Computed values

Calculations on Cd2Hg2SeTe3 [No. 42] with DFT-LDA yield a unit cell volume of 1030 Å³ and a number of formula units Z of 4.
Calculations on In4HgSb4Te [No. 8] with N12 yield a volume of the conventional unit cell (20 atoms) of 701.7 Å³ and a volume per atom of 35.08 Å³.
Calculations on In2AuNi [No. 164] with PET-OMat-S (machine-learned potential) yield a unit cell volume of 81.71 Å³, a number of atoms in the cell of 4 and a volume per atom of 20.43 Å³.
With r2SCAN meta-GGA, we obtain for Pt3Co [No. 194] a conventional cell volume (8 atoms) of 116.2 Å³.
With DFT (PBEsol), we obtain for YIr2Al3 [P6/mmm] a cell volume V of 101.1 Å³ and a number of atoms in the cell of 6.
Calculations on WC-type NbN with r2SCAN meta-GGA yield a unit-cell volume of 21.72 Å³, a number of formula units Z of 1 and a volume per atom of 10.86 Å³.
With r2SCAN meta-GGA, we obtain for NaOCN [No. 186] a unit-cell volume (Z = 2) of 111.4 Å³ and a volume per atom of 13.93 Å³.
With SCAN+rVV10, we obtain for ZnBaS2O8 [No. 148] a cell volume V (hexagonal axes, Z = 3) of 443.0 Å³.
Calculations on matlockite-type GdOCl with GAM yield a unit cell volume (6 atoms) of 110.8 Å³.
Calculations on TiZrN2 [No. 166] with DFT (PBE) yield a cell volume V (hexagonal axes) of 130.6 Å³ and a number of atoms in the cell of 12.
Calculations on InZnTi2 [No. 123] with r2SCAN meta-GGA yield a conventional cell volume (4 atoms) of 69.28 Å³ and a volume per atom of 17.32 Å³.
Calculations on stannite CdCu2GeSe4 [No. 121] with r2SCAN+rVV10 yield a unit-cell volume of 364.2 Å³ and a number of atoms in the cell of 16.
With r2SCAN+rVV10, we obtain for CdGeBi2 [No. 122] a volume of the unit cell (16 atoms) of 547.0 Å³.
With DFT (PBEsol), we obtain for GaAlP2 [P3m1] a unit cell volume of 81.18 Å³ and a number of formula units Z of 1.
With r2SCAN meta-GGA, we obtain for CdHf2 [No. 139] a unit cell volume (Z = 2) of 129.8 Å³.
Calculations on TiSi17N24 [Pm] with r2SCAN meta-GGA yield a cell volume V of 443.9 Å³, a number of atoms in the cell of 42 and a volume per atom of 10.57 Å³.
With SevenNet-l3i5 (machine-learned potential), we obtain for VTi3CN3 [No. 25] a unit cell volume (8 atoms) of 76.25 Å³.
With r2SCAN meta-GGA, we obtain for ZnCa2Li [No. 123] a unit cell volume (4 atoms) of 111.2 Å³.
With DFT (PBEsol), we obtain for Ta2O5 [No. 65] a unit cell volume of 193.5 Å³ and a number of atoms in the cell of 14.
Calculations on GaCoRhTi [No. 119] with DFT (PBEsol) yield a cell volume V (8 atoms) of 104.0 Å³.
Calculations on RbBeCl3 [Cmc21] with PET-OMAD-S (machine-learned potential) yield a cell volume V (Z = 4) of 542.2 Å³.
With DFT (PBEsol), we obtain for anti-Ruddlesden-Popper Sr4P2O [I4/mmm] a unit cell volume of 360.6 Å³, a number of formula units Z of 2 and a volume per atom of 25.75 Å³.
Calculations on NbI4 [No. 36] with r2SCAN+rVV10 yield a unit cell volume of 1457 Å³ and a number of formula units Z of 8.
With r2SCAN meta-GGA, we obtain for Th2YAs3 [No. 139] a cell volume V (12 atoms) of 317.3 Å³.
With DFT-LDA, we obtain for AlTa [No. 166] a unit cell volume (hexagonal axes) of 98.72 Å³ and a number of formula units Z of 3.
Calculations on ZnFe2Ti3 [No. 123] with DFT (PBEsol) yield a unit cell volume of 79.41 Å³ and a number of formula units Z of 1.
Calculations on NaLa2TlS4 [P2/m] with r2SCAN meta-GGA yield a unit cell volume of 222.7 Å³ and a number of atoms in the cell of 8.
With SevenNet-0 (machine-learned potential), we obtain for Ru5AgCo4 [No. 123] a cell volume (Z = 1) of 129.5 Å³.
With r2SCAN meta-GGA, we obtain for Fe2Hf [No. 227] a volume of the conventional unit cell (Z = 8) of 345.5 Å³.
Calculations on Cr23C6 [No. 225] with vdW-DF3-opt2 yield a cell volume V (Z = 4) of 1152 Å³.
With DFT (PBEsol), we obtain for Cu2MgGeTe4 [No. 121] a volume of the unit cell of 445.6 Å³, a number of formula units Z of 2 and a volume per atom of 27.85 Å³.
With r2SCAN+rVV10, we obtain for NbSeF2 [No. 2] a cell volume of 1470 Å³, a number of formula units Z of 20 and a volume per atom of 18.37 Å³.